First-principles data

Formula, Space group, Method, Result
CaTlInCl4 (calcium thallium indium chloride), No. 8, DFT-PBEsol, cell volume per atom 29.4 Å³ per atom
intermetallic Y3Ru2Zn, No. 123, DFT-PBEsol, "bulk resistivity × MFP, basal plane 9.879 10⁻¹⁶ Ω m²; ρ0 × λ (∥ c) 15.85 10⁻¹⁶ Ω m²; Poisson's ratio (Voigt–Reuss–Hill average) 0.310; longitudinal wave speed cL in a polycrystal 4.497 km s⁻¹; transverse acoustic velocity vT in polycrystalline form 2.360 km s⁻¹; Debye temperature (elastic) 289.6 K"
intermetallic Mg2AgAu4Zn, No. 123, PBEsol + spin-orbit coupling, ρ (I ∥ a) at room temperature 7.0 uOhm cm; c-axis resistivity at room temperature 7.5 uOhm cm
NiCoO3 (nickel cobalt oxide), No. 2, r2SCAN+U, electron DOS effective mass 8.7 m₀; effective conduction band density of states (300 K) 6.4e+20 cm^-3; energy difference from the first conduction band to the next with the same spin 0.05 eV; hole effective mass mh* 3.0 m₀; density-of-states mass md* for holes 7.0 m₀; effective valence band density of states (300 K) 4.7e+20 cm^-3